Task: estimate the r²SCAN with HSE06 band edges result for chlorine on the oxygen site (Cl_O) in orthorhombic aluminium molybdate (site 8d at 0.17 0.14 0.19) (remark: further charges may be stable).
Answer: 0–0 transition energy for hole capture starting from charge state 0 3.58 eV, lattice reorganization energy λ (h⁺ capture, initial q = 0) 1.18 eV, ⟨ħω⟩ (h⁺ capture, initial q = 0) 72 meV, lower-bound Huang-Rhys factor for capture of a hole by the defect with charge 0 16.2, classical barrier ΔEb for non-radiative hole capture in the 0 charge state 1.22 eV and luminescence band maximum for radiative capture of a hole by the defect with charge 0 2.40 eV

Q: What does r²SCAN+rVV10 give for the Ti-terminated Ti2GaC(0001)/CuZn(110) interface?
A: The work of separation W_sep is 4.01 J m⁻², the effective work of adhesion min(W_sep, 2γ_metal) is 3.23 J m⁻², the wetting angle is 0 degrees and the equilibrium interfacial distance d0 is 2.21 angstrom.

Task: estimate the r²SCAN with spin–orbit coupling result for holes in sodium metagermanate (Cmc2_1).
Answer: 600 K Seebeck coefficient when doped to 1e+18 carriers per cubic centimeter 826 uV/K, 600 K Seebeck coefficient when doped to 1e+19 carriers per cubic centimeter 628 uV/K, 600 K Seebeck coefficient when doped to 1e+20 carriers per cubic centimeter 430 uV/K and 600 K Seebeck coefficient when doped to 1e+21 carriers per cubic centimeter 232 uV/K

Task: estimate the r²SCAN result for the (0001) surface of Zr4Al3C6 (P63/mmc) (ending in AlC over Al).
Answer: workfunction 4.46 eV

Task: estimate the r²SCAN result for Mg3 Sc2 (R-3m).
Answer: imaginary part of the interband dielectric function at 0.5 eV 65, imaginary part of the interband dielectric function at 0.75 eV 61, imaginary part of the interband dielectric function at 1 eV 56, imaginary part of the interband dielectric function at 1.25 eV 50, imaginary part of the interband dielectric function at 1.5 eV 35 and imaginary part of the interband dielectric function at 2 eV 16

Task: estimate the r²SCAN+rVV10 result for CsMnNpS3 (P21/m).
Answer: E_hull 28 meV atom⁻¹, cohesive energy 4.73 eV per atom, density 4.89 g/cm³ and SOC-corrected formation energy -1.635 eV per atom

Q: What does r²SCAN+rVV10 give for the (10-11) surface of NaGdSe2 (R-3m) (ending in half a plane of Na over Se, from the bulk band edges)?
A: The surface ionisation energy is 5.20 eV.

Task: estimate the GGA-PBEsol result for Au1 Cs1 Se2 Zn1 (Cmme).
Answer: static dielectric constant 11.0

Task: estimate the r²SCAN with spin–orbit coupling result for As2Te5 (C2/m) (remark: The undoped crystal's own electrons and holes change the coefficient by 10 μV/K or more up to 10²⁰ per cm³ at 300 K, up to 10²⁰ at 600 K and up to 10²¹ at 900 K, and the second set's often at heavier doping and lower temperature too. Those values, of which some even have their sign reversed, hang on the overlap, and on giving electrons and holes the same relaxation time. r2SCAN can close a real gap. HSE06 gives these bands no gap).
Answer: undoped Seebeck coefficient along the third-best conducting direction at 300 K 20 uV/K, undoped Seebeck coefficient along the third-best conducting direction at 600 K 35 uV/K and undoped Seebeck coefficient along the third-best conducting direction at 900 K 35 uV/K

Task: estimate the r²SCAN result for Ru3 V4 W1 (Pmmm).
Answer: number of electrons in occupied 3d states per V atom 3.8, band center ε_3d − EF of occupied V states -2.66 eV, number of electrons in occupied 5d states per W atom 5.1, band center ε_5d − EF of occupied W states -2.86 eV, number of electrons in occupied 4d states per Ru atom 7.3 and band center ε_4d − EF of occupied Ru states -3.54 eV

Task: estimate the r²SCAN+rVV10 result for Te6 Zr5 (P-3m1).
Answer: incompressibility 78 GPa

Q: What does r²SCAN with HSE06 band edges give for hydrogen at an interstitial site (H_i) in bismuth scandium oxide (R3c)?
A: The (+/-) level relative to the valence band maximum is 3.12 eV and the (+/-) level's depth below the conduction band minimum is 1.17 eV.

Q: What does HSE06 with spin–orbit coupling give for holes in barium hexafluoroarsenate (P1) (remark: The holes are so heavy that they may hop rather than move in bands, which the calculation assumes)?
A: The maximum power factor divided by relaxation time at 300 K is 3.1 ×10¹⁰ W/(m K² s), the maximum power factor divided by relaxation time at 600 K is 2.4 ×10¹⁰ W/(m K² s) and the maximum power factor divided by relaxation time at 900 K is 2.1 ×10¹⁰ W/(m K² s).

Q: What does r²SCAN+rVV10 give for Pnma Ca2GeO4(100) on P63mc BeO(10-10)?
A: The work of separation W_sep is 0.824 J m⁻², the closest atomic contact across the interface is 1.68 angstrom and the interface dipole Δ is -1.85 eV.

Task: estimate the r²SCAN result for ZnScAlO4 (Imma) (at 300 K).
Answer: median mean free path Λ of thermal energy carriers 86 nm, v_median of heat-carrying phonons 4.2 km s⁻¹ and median heat-carrier lifetime 18 ps

Q: What does r²SCAN give for Cu23 Lu6 (Fm-3m)?
A: The Bader volume averaged over Lu sites is 16.1 Å3 and the Bader volume averaged over Cu sites is 14.1 Å3.

Q: What does r²SCAN give for Cu1 Rh1 Sb2 Sr1 (P4/nmm)?
A: The imaginary part of the interband dielectric function at 3 eV is 8.7 and the imaginary part of the interband dielectric function at 5 eV is 7.9.

Q: What does r²SCAN+rVV10 give for Bi1 C1 La4 Te1 (Cmcm)?
A: The La 5d partial density of states at the Fermi level per eV per La atom is 0.80, the La 4f partial density of states at the Fermi level per eV per La atom is 0.090, the C 2p partial density of states at the Fermi level per eV per C atom is 0.15, the Bi 6s partial density of states at the Fermi level per eV per Bi atom is 0.006, the Bi 6p partial density of states at the Fermi level per eV per Bi atom is 0.096 and the Te 5s partial density of states at the Fermi level per eV per Te atom is 0.005.

Task: estimate the r²SCAN+rVV10 result for Ca1 In1 P1 (P3m1).
Answer: hole effective mass in the ab plane 1.1 mₑ and hole effective mass along the c axis 0.14 mₑ

Q: What does r²SCAN give for Al2 Pd3 Sr1 (Cmcm)?
A: The (ρλ)_max (worst transport axis) is 28.7 ×10⁻¹⁶ Ω m².

Task: estimate the r²SCAN+rVV10 with HSE06 band edges result for iron on the tin site (Fe_Sn) in Ag2 Hg1 S1 Sn1 Te3 (Cm) (remark: further charges may be stable).
Answer: (0/-) level relative to the valence band maximum 0.00 eV and (0/-) level's depth below the conduction band minimum 0.55 eV

Q: What does r²SCAN give for AgNbS2 (P63/mmc)?
A: The absorption cross section per particle volume (C_abs/V) for a small sphere immersed in water, 400 to 700 nm is 10 μm²/μm³ and the absorption cross section per particle volume (C_abs/V) for a small sphere immersed in water, 700 to 1350 nm is 3.6 μm²/μm³.

Q: What does r²SCAN+rVV10 give for I3 In1 Li1 Rb1 (P2_1/m)?
A: The mean atomic volume is 43.2 Å^3/atom.

Task: estimate the r²SCAN+rVV10 result for In4 S1 Se5 (C2/m).
Answer: calculated electronic band gap 0.60 eV

Task: estimate the HSE result for Re7 V2 (P-3m1) (-2.4% biaxial strain in the (0001) plane).
Answer: calculated electronic band gap 0.00 eV

Task: estimate the r²SCAN result for Nb1 W5 (Cmmm).
Answer: mean Bader charge on niobium atoms 0.83 e and mean Bader charge on tungsten atoms -0.17 e

Q: What does r²SCAN give for La1 Pt1 Si1 (I4_1md)?
A: The N(EF) including spin-orbit coupling is 0.61 per eV per atom and the cohesive energy with SOC is 5.79 eV per atom.

Q: What does r²SCAN+rVV10 give for Bi4 Ce1 Th3 (Cmmm)?
A: The mean Bader charge on cerium atoms is 1.44 e, the mean Bader charge on thorium atoms is 1.67 e and the mean Bader charge on bismuth atoms is -1.61 e.

Q: What does r²SCAN give for Bi1 H1 Sr1 Zn1 (P3m1)?
A: The E_hull is 0.0 meV atom⁻¹, the cohesive energy is 2.60 eV per atom, the density is 6.69 g/cm³ and the SOC-corrected formation energy is -0.604 eV per atom.

Q: What does r²SCAN give for As4 Si3 (P-43m)?
A: The mean atomic volume is 21.7 Å^3/atom.

Q: What does AM05 give for Ag1 Cs1 S3 U1 (Cmcm)?
A: The density of states within about 0.4 eV of the Fermi energy is 1.036 states/eV per atom, the spin polarisation of the electronic states near the Fermi level is 98.70 % and the maximum local spin moment is 2.013 Bohr magnetons.

Q: What does r²SCAN give for Cs1 Ga1 H3 (P-1)?
A: The E_f is -0.29 eV per atom.